- orthorhombic Fr2CoO3 (space group Cmcm, No. 63): r²SCAN+U energy above hull 17 meV/atom, density 6.49 g/cm³, formation energy with spin-orbit coupling -1.318 eV/atom
- triclinic C10H20I8S4 (space group P-1, No. 2): r²SCAN+rVV10 energy above hull 35 meV/atom, cohesive energy 3.64 eV/atom, density 3.14 g/cm³, formation energy with spin-orbit coupling -0.116 eV/atom
- orthorhombic Rb2BaNpO5 (space group Immm, No. 71): r²SCAN energy above hull 2 meV/atom, cohesive energy 5.19 eV/atom, density 5.97 g/cm³, formation energy with spin-orbit coupling -2.762 eV/atom
- orthorhombic BaAgCuSe2 (space group Cmme, No. 67): r²SCAN+rVV10 energy above hull 55 meV/atom, cohesive energy 3.99 eV/atom, density 6.48 g/cm³
- tetragonal Rb2GeBr2F4 (space group I4/mmm, No. 139): r²SCAN+rVV10 energy above hull 41 meV/atom, cohesive energy 3.77 eV/atom, density 3.67 g/cm³
- monoclinic C2H8I2N4S2 (space group C2/c, No. 15): r²SCAN+rVV10 energy above hull 88 meV/atom, cohesive energy 3.71 eV/atom, density 2.69 g/cm³, formation energy with spin-orbit coupling -0.248 eV/atom
- orthorhombic Cs2CN2 (space group Immm, No. 71): r²SCAN+rVV10 energy above hull 15 meV/atom, cohesive energy 4.38 eV/atom, density 3.71 g/cm³
- orthorhombic ZrP2S7 (space group Fddd, No. 70): r²SCAN+rVV10 energy above hull 0.0 meV/atom, cohesive energy 4.20 eV/atom, density 2.62 g/cm³
- tetragonal Rb2SnI2Br4 (space group I4/m, No. 87): r²SCAN+rVV10 energy above hull 9 meV/atom, cohesive energy 2.81 eV/atom, density 4.41 g/cm³, formation energy with spin-orbit coupling -1.257 eV/atom
- FrRb2HgF6 (space group P21/c): r²SCAN energy above hull 24 meV/atom, density 5.30 g/cm³, formation energy with spin-orbit coupling -2.296 eV/atom
- monoclinic AuSe2O5 (space group C2/c, No. 15): r²SCAN+rVV10 energy above hull 56 meV/atom, cohesive energy 3.50 eV/atom, density 6.05 g/cm³, formation energy with spin-orbit coupling -0.560 eV/atom
- C3H4F3NO (space group P21/c): r²SCAN+rVV10 energy above hull 203 meV/atom, cohesive energy 4.47 eV/atom, density 1.79 g/cm³
- CaCoAs2O7 (space group P21/c): r²SCAN+U energy above hull 11 meV/atom, density 4.16 g/cm³
- Rb4NaNp3O12 (space group I4/mmm): r²SCAN+U energy above hull 0.0 meV/atom, density 6.48 g/cm³
- AuNpCl6 (space group P-1): r²SCAN+rVV10 energy above hull 77 meV/atom, cohesive energy 3.52 eV/atom, density 4.90 g/cm³, formation energy with spin-orbit coupling -1.450 eV/atom
- Ba4CeMn3O12 (space group R-3m): r²SCAN+U energy above hull 0.0 meV/atom, density 6.19 g/cm³
- hexagonal Ba3SrNb2O9 (space group P6_3/mmc, No. 194): r²SCAN energy above hull 13 meV/atom, cohesive energy 6.26 eV/atom, density 5.53 g/cm³
- C8H9NO6 (space group P-1): r²SCAN+rVV10 energy above hull 171 meV/atom, cohesive energy 4.94 eV/atom, density 1.68 g/cm³
- Tl2WBr4Cl2 (space group C2/m): r²SCAN+U+rVV10 energy above hull 0.0 meV/atom, density 6.26 g/cm³
- trigonal CsNi2Se3 (space group P-3m1, No. 164): r²SCAN+rVV10 energy above hull 14 meV/atom, cohesive energy 3.78 eV/atom, density 5.33 g/cm³
- cubic NaCaAlH6 (space group F-43m, No. 216): r²SCAN energy above hull 20 meV/atom, cohesive energy 2.65 eV/atom, density 1.75 g/cm³
- orthorhombic CH3Cl (space group Cmc2_1, No. 36): r²SCAN+rVV10 energy above hull 65 meV/atom, cohesive energy 3.52 eV/atom, density 1.50 g/cm³
- monoclinic Ga2TeSeS (space group Cc, No. 9): r²SCAN+rVV10 energy above hull 52 meV/atom, cohesive energy 3.46 eV/atom, density 4.89 g/cm³, formation energy with spin-orbit coupling -0.589 eV/atom
- orthorhombic Ba5Pb2I2 (space group Cmce, No. 64): r²SCAN+rVV10 energy above hull 36 meV/atom, cohesive energy 3.41 eV/atom, density 5.43 g/cm³, formation energy with spin-orbit coupling -1.175 eV/atom
- monoclinic SrAgBiS3 (space group P2_1/m, No. 11): r²SCAN+rVV10 energy above hull 41 meV/atom, cohesive energy 3.83 eV/atom, density 5.69 g/cm³, formation energy with spin-orbit coupling -0.956 eV/atom
- triclinic RePCl9 (space group P-1, No. 2): r²SCAN+rVV10 energy above hull 0.0 meV/atom, cohesive energy 3.04 eV/atom, density 3.27 g/cm³, formation energy with spin-orbit coupling -0.907 eV/atom
- Ba2CrTaSe6 (space group C2/m): r²SCAN+rVV10 energy above hull 34 meV/atom, cohesive energy 4.74 eV/atom, density 6.28 g/cm³, formation energy with spin-orbit coupling -1.462 eV/atom
- monoclinic Sr3WO6 (space group C2/m, No. 12): r²SCAN energy above hull 25 meV/atom, cohesive energy 6.01 eV/atom, density 6.06 g/cm³, formation energy with spin-orbit coupling -2.963 eV/atom
- rhombohedral RbTl2SmBr6 (space group R3, No. 146): r²SCAN+rVV10 (remark: 4f levels left out) energy above hull 71 meV/atom, density 4.84 g/cm³
- Cu2MnO4 (space group I41/amd): r²SCAN+U energy above hull 165 meV/atom, density 5.12 g/cm³
- MgB2S4 (space group P21/c): r²SCAN energy above hull 61 meV/atom, cohesive energy 4.48 eV/atom, density 2.32 g/cm³
- triclinic C8H18Cl2N2PtS2 (space group P-1, No. 2): r²SCAN+rVV10 energy above hull 178 meV/atom, cohesive energy 4.10 eV/atom, density 2.24 g/cm³, formation energy with spin-orbit coupling -0.215 eV/atom